First-principles data

Crystal & Space group & Case & experiment & Theory & Remark & Result \\
\hline
YMo2Al4 & I4/mmm & - & - & DFT-r2SCAN & - & bulk modulus B 141 GPa \\
Cu2Mn3Cr(PO4)6 & P1 & - & - & r²SCAN+U & - & avg. Bader vol. (Cu) 10.4 Å3; avg. Bader vol. (Mn) 6.9 Å3; avg. Bader vol. (Cr) 7.5 Å3; avg. Bader vol. (P) 2.8 Å3; avg. Bader vol. (O) 14.5 Å3 \\
Zn3GaRhO6 & R3m & - & - & DFT-r2SCAN & - & first moment of the normalized zinc partial phonon density of states 189 cm-1; first moment of the normalized gallium partial phonon density of states 254 cm-1; first moment of the normalized rhodium partial phonon density of states 245 cm-1; first moment of the normalized oxygen partial phonon density of states 480 cm-1 \\
Sr2ZnP2 & Cmc21 & missing Zn atom (v_Zn) & - & r²SCAN+rVV10 with HSE06 band edges & - & zero-phonon line for electron capture in charge state +2 1.17 eV; lattice relaxation energy for electron capture by the +2 charge state 0.32 eV; average phonon energy for electron capture in charge state +2 20 meV; lower bound on the Huang–Rhys factor S for electron capture in charge state +2 16.0; classical activation energy for non-radiative electron capture by a centre of charge +2 0.56 eV; free-to-bound emission peak (radiative electron capture, initial q = +2) 0.85 eV \\
C5H6N4O & P21/c & - & - & r²SCAN+rVV10 & - & effective mass of holes in the b direction 4.5 m_0; effective hole mass along a direction 4° from the a axis 15 m_0; effective hole mass along a direction tilted 4° from the normal to the a–b plane 37 m_0 \\
La4PdGa & C2/c & - & - & DFT-r2SCAN & - & worst-axis ρ0λ 30.4 ×10⁻¹⁶ Ω m² \\
(102)-oriented Ag2InGaTe4 surface & I-42m & Ag2InGaTe4 termination above Ag2InGaTe4, from the bulk band edges & - & DFT-HSE06 & - & surface ionization potential (IP) 5.31 eV \\
Y2Rh3Pt & R-3m & - & - & DFT-r2SCAN & - & elastic constant C11 268 GPa; elastic constant C12 123 GPa; elastic constant C13 120 GPa; elastic constant C33 278 GPa; elastic constant C44 63.9 GPa; elastic constant C14 16.5 GPa \\
Na2HgO2 & I4/mmm & - & - & DFT-r2SCAN & - & calculated spin-orbit-corrected direct band-gap energy 2.14 eV \\
MgCm2VO6 & C2/m & - & - & r²SCAN+U & - & volume per atom 11.6 Å³/atom \\
Sc3IrC4 & C2/m & - & - & DFT-r2SCAN & - & lightness in the CIE L*a*b* color space 71; a* coordinate in CIELAB color space -2; color parameter b* 0.00; CIELAB chroma C* 2 \\
ScGa3HO5 & C2/m & - & - & DFT-HSE06 & - & calculated minimum vertical gap between the valence and conduction bands 2.15 eV; ρ 4.21 g/cm³; ΔE vs. competing phases 79 meV atom⁻¹ \\
GaGeO3 & Cc & - & - & DFT-r2SCAN & - & net magnetic moment μ 0.00 μB/atom \\
HfRuFeGa & F-43m & neutral missing Fe atom (v_Fe), pure-element reservoirs, 32-atom supercell & - & PET-OMat-S (machine-learned potential) & - & defect formation enthalpy ΔHf 0.30 eV \\
RuPdAs & F-43m & - & - & r²SCAN+rVV10 & - & ΔEf -0.23 eV/atom \\
Sr2ScPt3As4 & P-4m2 & - & - & DFT-r2SCAN & - & rigidity modulus 34.7 GPa; Young modulus 93.0 GPa; transverse contraction ratio 0.34; ρ 8.83 g/cm³; B 96.9 GPa; universal anisotropic index 0.05 \\
SnGeS2Se2 & P3m1 & substitutional Sb on the Se site (Sb_Se) (next to 3 Ge), sublattice concentration 1/8 & - & AK13 & - & calculated energy separation between the highest filled and lowest empty states 0.000 eV \\
Li3SbSe4 & Pmn21 & - & - & r²SCAN+rVV10 & - & ΔEf -0.88 eV/atom \\
Mn2CrO4 & C2/c & T/K = 600 & - & r²SCAN+U & - & κL along a 8.1 W/m-K; κL,b 8.6 W/m-K; κ_lat (c axis) 8.4 W/m-K \\
Li3Ho2BiSe6 & C2/m & - & - & DFT-r2SCAN & - & ΔEf -1.58 eV/atom \\
Li3As4O12 & C2/m & - & - & DFT-HSE06 & - & calculated VBM–CBM gap 1.65 eV \\
Sr2Pt3Ge5 & Ibam & - & - & DFT-r2SCAN & - & energy width ΔE of the hyperbolic window 0.00 eV; mean imaginary dielectric constant ε₂ due to interband transitions at wavelengths of 800 to 2500 nm 38 \\
La2Ga2AlAs5 & I-4m2 & in the unit cell of In2Ga2AlAs5 & - & DFT-HSE06 & - & calculated VBM–CBM gap 0.55 eV \\
SrMnO(BO3) & Pnma & (001) surface plane, B termination above 2 O, from the bulk band edges & - & DFT-HSE06 & - & surface ionization potential (IP) 6.14 eV \\
ordered Mg0.4Cd0.6Se & I-4m2 & under biaxial strain of -0.5% in the (001) plane & - & DFT-r2SCAN & - & static relative permittivity 8.4 \\
Pd8Sn2S & Immm & - & - & DFT-r2SCAN & - & number of electrons in occupied 3p states per S atom 4.3; mean energy of the filled sulfur 3p states measured from the Fermi level -6.07 eV \\
As3Cl14Br & I4/m & - & - & DFT-HSE06 & - & volume per atom 29.8 Å³/atom \\
MoSe2 monolayer contacted by Ir (110) & - & - & - & r²SCAN+rVV10 & - & unrelaxed interfacial cleavage energy 1.481 J/m^2; sheet-to-surface distance 2.327 Å; contact work function 4.964 eV \\
ruthenium diselenide & Pa-3 & - & - & DFT-r2SCAN & - & mean Bader effective charge QB of Ru 0.41 e; mean Bader effective charge QB of Se -0.20 e \\
Sr2CaO3 & Fddd & - & - & GW (G0W0 from r²SCAN) & - & calculated VBM–CBM gap 5.83 eV \\
ferroelectric orthorhombic hafnium dioxide & - & substitutional Ta on the Hf site (Ta_Hf) & - & DFT-HSE06 & some electrons of Ta_Hf(-3) may be the host's own & total magnetic moment in charge state -3 0 μB \\
MnWO4 & P2/c & - & static permittivity 19.3 (298 K, eps11 component, 5-500 kHz) & DFT (LDA) & - & static relative permittivity 25.8 \\